Simulation summary

crystal; symmetry; system; method; result
(1 1 0)-oriented tetragonal Fe₅Sb₄ surface; I4/m; 6.5 Å thick layer; GGA-PBEsol; E_vac − E_F 4.45 eV
(3 2 1)-oriented cubic Nb₃In surface; Pm3̄n; -; r²SCAN; γ_surf 2.06 J/m²